Computed values

cristobalite-type BPO4 in I-4, +1.5% biaxial strain in the (100) plane
functional: DFT-PBE
calculated band gap: 7.2 eV